Simulation summary

- Rb2AuInI6 [P1, #1]: r2SCAN+rVV10 conventional cell volume 436.9 Å³, number of atoms in the cell 10